Computed values

- Au₃Sc₄Ge in R3̄m, (101̄0) surface, 6.8 Å slab: r2SCAN+SOC calculated energy gap 0.00 eV
- Au₂Ag₆Te₃Se in R3: r2SCAN+D4 calculated energy gap 0.55 eV
- Fe₂V in Immm: r2SCAN meta-GGA (remark: doubtful) calculated energy gap 0.00 eV
- SnZnZr₄ in I422: HSE06 hybrid DFT calculated energy gap 0.00 eV
- MgSc2SiS6 in R-3: GW (G0W0 from r2SCAN) calculated energy gap 2.83 eV
- Cd₄Ba₄SiGe₃ in I4mm: r2SCAN+SOC calculated energy gap 0.00 eV
- Tl₄LiNa₃Br₈ in R3̄m: HSE06 hybrid DFT calculated energy gap 3.23 eV
- Rh₆LaGe₄ in P6̄m2: LDA+SOC calculated energy gap 0.00 eV
- AlTiO₃ in Pnma, uniaxial [010] strain of -1.5%: DFT (PBEsol) calculated energy gap 0.00 eV
- Cs2CuNiAs2 in P1: DFT (PBEsol) calculated energy gap 0.00 eV
- Pd₂BaAsP in I4/mmm: HSE06 hybrid DFT calculated energy gap 0.00 eV
- InV₃ in P6₃/mmc: HSE06 hybrid DFT calculated energy gap 0.00 eV; vs experimental value: InV3 (A15, Pm-3n): band gap 0 eV (a metal, no gap)
- SnHgSe2 in Pmmn: sX-LDA calculated energy gap 0.00 eV
- Tl₈PdNi₃ in Pm3̄m: SCAN calculated energy gap 0.00 eV
- Hg₃NiTi₈ in P4/mmm, with the lattice vectors of Ti₈NiZn₃: r2SCAN meta-GGA calculated energy gap 0.00 eV
- BiRbK₂F₆ in R3, under biaxial strain of +3% in the (112̄0) plane, other dimensions fixed: DFT-LDA calculated energy gap 4.82 eV